Formula, Space group, Method, Remark, Result
YPt, P63/mmc, DFT-LDA, -, unit-cell volume (4 atoms) 88.91 Å³
Mn5PtSn2, P4/mmm, DFT (PBE), -, cell volume V (8 atoms) 120.6 Å³; volume per atom 15.08 Å³
GdY3Ti4O12, Pm, r2SCAN meta-GGA, not the ground state, cell volume V 231.5 Å³; number of formula units Z 1
C14H14Cl2CuN2O, P21, r2SCAN+rVV10, -, cell volume (Z = 2) 694.3 Å³
BeZn3S4, P3m1, r2SCAN meta-GGA, -, unit-cell volume (8 atoms) 146.4 Å³
CaZn5O6, R3, rigid-ion Morse (force field), -, "volume of the unit cell (hexagonal axes, 36 atoms) 446.9 Å³; volume per atom 12.41 Å³"
Na2Te5, C2/m, PET-OMat-S (machine-learned potential), -, unit cell volume (14 atoms) 476.7 Å³
Ca2NI, P63/mmc, mBEEF, -, unit-cell volume (8 atoms) 187.4 Å³; volume per atom 23.42 Å³
calcium titanium trioxide, Amm2, DFT (PBEsol), -, unit cell volume 115.2 Å³; number of formula units Z 2
Ba3V4Ag3, P21/m, r2SCAN meta-GGA, -, volume of the unit cell 555.2 Å³; number of atoms in the cell 20; volume per atom 27.76 Å³
Cu2AgSnP7, P21/m, HSE06 hybrid DFT, -, unit cell volume 409.0 Å³; number of formula units Z 2
HfZrMoN3, P-6m2, r2SCAN meta-GGA, -, conventional cell volume 134.2 Å³; number of formula units Z 2; volume per atom 11.18 Å³
Rb5NaS2Te, P4/mmm, DFT-LDA, -, volume of the unit cell 412.0 Å³; number of formula units Z 1; volume per atom 45.77 Å³
CoNiTe4, P-3m1, DFT (PBE), -, unit cell volume 138.3 Å³; number of formula units Z 1
β-copper monoiodide, P-3m1, vdW-DF-cx, -, unit cell volume 103.2 Å³; number of atoms in the cell 4; volume per atom 25.80 Å³
CsAg2I3, Cmcm, r2SCAN meta-GGA, -, volume of the unit cell 908.2 Å³; number of formula units Z 4